With vdW-DF-cx, we obtain for TaMn2 [I4/mmm] a unit cell volume of 78.26 Å³ and a number of formula units Z of 2.
Calculations on OsN2 [Pnnm] with GGA-PBEsol yield a unit cell volume of 53.59 Å³, a number of formula units Z of 2 and a volume per atom of 8.932 Å³.
Calculations on Mo8Pd [I4/mmm] with PET-MAD-S 1.6 (machine-learned potential) yield a unit cell volume of 284.1 Å³, a number of atoms in the cell of 18 and a volume per atom of 15.79 Å³.
With GGA-PBEsol, we obtain for YNiSi [P6_3/mmc] a unit cell volume of 105.9 Å³ and a number of atoms in the cell of 6.
Calculations on orthorhombic tin(II) selenide [Pnma] with LDA yield a unit cell volume (Z = 4) of 201.0 Å³.
With SevenNet-0 (machine-learned potential), we obtain for ScNi4Zn [F-43m] a unit cell volume of 310.4 Å³, a number of atoms in the cell of 24 and a volume per atom of 12.93 Å³.
With GGA-PBE, we obtain for Bi2FeAlO6 [P4/mmm] a unit cell volume of 112.0 Å³ and a number of formula units Z of 1.
Calculations on Ca2Pt4Sn3Sb [P-4m2] with r²SCAN yield a unit cell volume of 225.6 Å³, a number of formula units Z of 1 and a volume per atom of 22.56 Å³.